Calculated properties

tetragonal HgCs2F4 in I4/mmm, tetragonal, neutral Va_F defect, 4e site (0, 0, 0.15), under F-rich conditions by r2SCAN → unrelaxed formation energy 4.38 eV, change of net moment 1 μB
rhombohedral Np3PaNa3S8 in R-3m, rhombohedral by r²SCAN shifted to the HSE06 gap → refractive index at long wavelengths 2.42, electronic permittivity 5.85, refractive index at 589 nm 2.74, birefringence at long wavelengths 0.432, birefringence at 589 nm 0.860, onset of direct absorption at 1 per μm 1.58 eV
BaGa2O3S in Imm2, (100) surface, ending in Ba2O2 over Ga2S, from the bulk band edges by r2SCAN → surface electron affinity 1.0 eV
L-antimony(III) oxide fluoride by r²SCAN+rVV10 → elastic constant (C44) 18.6 GPa, elastic constant (C55) 16.2 GPa, elastic constant (C66) 19.6 GPa
orthorhombic Au3Tm in Pmmn, orthorhombic by r²SCAN+D3 → formation energy -0.8 eV/atom
orthorhombic Al2Ni3 in Fdd2, orthorhombic by r2SCAN → calculated band gap 0.0 eV
orthorhombic Bi3Ba in Cmcm, orthorhombic by r²SCAN+rVV10 → states at Fermi level with spin-orbit coupling 0.58 per eV per atom
α′-InAg3, temperature: 300 K by r2SCAN → median free path (heat carriers) 3.6 nm, median speed (heat carriers) 1.6 km/s, median lifetime (heat carriers) 1.9 ps
rhombohedral ScSb3Te6 in R-3m, rhombohedral by r²SCAN+SOC (remark: The undoped crystal's own electrons and holes change the coefficient by 10 μV/K or more up to 10¹⁸ per cm³ at 600 K and up to 10¹⁹ at 900 K, and the second set's often at heavier doping and lower temperature too. Those values, of which some even have their sign reversed, hang on the gap, and on giving electrons and holes the same relaxation time. r2SCAN usually makes a gap too narrow. HSE06 gives these bands a gap of 0.87 eV) → undoped conductivity over relaxation time (300 K) 1.5e-05 ×10¹⁸ per Ω m s, undoped conductivity over relaxation time (600 K) 0.022 ×10¹⁸ per Ω m s, undoped conductivity over relaxation time (900 K) 0.29 ×10¹⁸ per Ω m s
Zn3Se2S in Cc, S 2p core level, reference: 2H-TaS2, in space group 194 by r2SCAN → binding energy from the valence band top 161.25 eV, binding energy shift 0.44 eV, initial state part of the shift -0.24 eV, screening part of the shift 0.68 eV
cubic SiC2N4(110) with a rutile IrO2(100) overlayer, coincidence cell 2 by r²SCAN+rVV10 (remark: this method failed a lab check: work of separation) → work of separation 0.608 J/m²
Rb3CeY3Se8 in R-3m by r²SCAN+rVV10 → field gradient Vzz (Rb) -4.91 ×10²¹ V/m², field gradient's asymmetry (Rb) 0.46, quadrupole coupling size (Rb) 15.9 MHz, highest NQR line (Rb) 8.20 MHz, field gradient Vzz (Ce) 5.45 ×10²¹ V/m², field gradient's asymmetry (Ce) 0.00
NiPt7Si4 in P-42m by r2SCAN → net magnetic moment 0.0 μB/atom
AgGaSn in Fmmm by PBEsol → lowest optical phonon at the zone centre (negative if imaginary) 27.00 cm⁻¹
ZrSn2O6 in Pmn21 by r2SCAN → volume 12 Å³/atom
trigonal strontium zinc niobate (Sr3ZnNb2O9) in P-3m1, trigonal, electrons in the conduction band by r²SCAN+SOC → highest power factor over relaxation time (300 K) 16 ×10¹⁰ W/(m K² s), highest power factor over relaxation time (600 K) 43 ×10¹⁰ W/(m K² s), highest power factor over relaxation time (900 K) 64 ×10¹⁰ W/(m K² s)